DFT results

Crystal	Symmetry	Theory	Result
SnGeO3	R3m, rhombohedral	MACE-MPA-0 (machine-learned potential)	volume of the unit cell (hexagonal axes, Z = 3) 218.2 Å³
GaB2P2Sb	P3m1, trigonal	LDA	cell volume V (6 atoms) 97.98 Å³
KRhTe2	C2/m	r2SCAN	volume of the conventional unit cell (Z = 2) 225.3 Å³
Li4NpO5	I4/m, tetragonal	r2SCAN	volume of the conventional unit cell 195.5 Å³; number of atoms in the cell 20
Pb5SSe4	Immm, orthorhombic	PBE	cell volume V (20 atoms) 586.3 Å³
Rb2RuHgF6	Fm-3m, cubic	SevenNet-l3i5 (machine-learned potential)	volume of the conventional unit cell 896.6 Å³; number of formula units Z 4; volume per atom 22.42 Å³
filled skutterudite LaRu4Sb12	-	PBE	unit cell volume 828.6 Å³; number of formula units Z 2
AsSbSTe2	R3m, rhombohedral	PBE+D3(BJ)	cell volume (hexagonal axes) 397.1 Å³; number of atoms in the cell 15
Tl3WO3F3	R3, rhombohedral	r2SCAN	conventional cell volume (hexagonal axes) 552.9 Å³; number of atoms in the cell 30
HfZrAg10	I4/mmm	LDA	unit cell volume 400.3 Å³; number of formula units Z 2
BaSrIn2	R3m	r²SCAN+SOC	cell volume V (hexagonal axes, 12 atoms) 471.0 Å³
hcp Ti	-	r²SCAN+rVV10	unit cell volume (2 atoms) 34.31 Å³